Task: estimate the DFT-HSE06 result for LaAgPt2Zn2 (Cccm).
Answer: cell volume V 448.4 Å³ and number of atoms in the cell 24

Task: estimate the SevenNet-l3i5 (machine-learned potential) result for cubic K3Sb.
Answer: cell volume V 632.0 Å³ and number of formula units Z 4

Q: What does HSE06+D3 give for WMoSe4 (P-6m2)?
A: The conventional cell volume is 124.0 Å³, the number of formula units Z is 1 and the volume per atom is 20.66 Å³.

Q: What does DFT-r2SCAN give for Ba2SrScTi2O9 (P-3m1)?
A: The cell volume is 196.1 Å³ and the number of formula units Z is 1.

Task: estimate the DFT-r2SCAN result for Ti2TcIn (Fm-3m).
Answer: unit cell volume 266.2 Å³ and number of atoms in the cell 16

Task: estimate the DFT-PBEsol result for CsLiTa2O6 (R3m).
Answer: unit cell volume (hexagonal axes) 397.3 Å³ and number of atoms in the cell 30

Q: What does DFT-r2SCAN give for Ga2C (C2)?
A: The volume of the unit cell is 2284 Å³, the number of atoms in the cell is 144 and the volume per atom is 15.86 Å³.

Q: What does DFT-PBEsol give for MgRh2Si (Fm-3m)?
A: The volume of the unit cell is 209.5 Å³, the number of formula units Z is 4 and the volume per atom is 13.09 Å³.

Q: What does PBE0 give for RbFeMo2O8 (P-3m1)?
A: The unit-cell volume is 216.2 Å³ and the number of atoms in the cell is 12.

Task: estimate the DFT-r2SCAN result for Cd2Si2Sb3As (C2).
Answer: unit cell volume (16 atoms) 459.1 Å³

Task: estimate the PBE+D3(BJ) result for In3GaS4 (P3m1).
Answer: volume of the conventional unit cell 398.9 Å³ and number of atoms in the cell 16

Q: What does DFT-PBEsol give for Ti5NbAl2C4 (P3m1)?
A: The unit-cell volume (12 atoms) is 150.5 Å³.

Q: What does DFT (LDA) give for GaAlN2 (R3m)?
A: The volume of the unit cell (hexagonal axes) is 127.3 Å³ and the number of formula units Z is 3.

Task: estimate the MACE-MPA-0 (machine-learned potential) result for LiZn7 (P-6m2).
Answer: unit cell volume 117.6 Å³ and number of atoms in the cell 8

Q: What does optB88-vdW give for Sn2TiTe6 (R-3)?
A: The unit cell volume (hexagonal axes) is 867.1 Å³, the number of formula units Z is 3 and the volume per atom is 32.11 Å³.

Q: What does DFT-HSE06 give for chalcopyrite MgSiP2 (I-42d)?
A: The unit-cell volume (16 atoms) is 332.8 Å³.